Calculated properties

Task: estimate the r2SCAN result for orthorhombic VCu2KS4 [Ama2].
Answer: refractive indices for light polarised (along a) 2.306, refractive indices for light polarised (along b) 2.241 and refractive indices for light polarised (along c) 2.535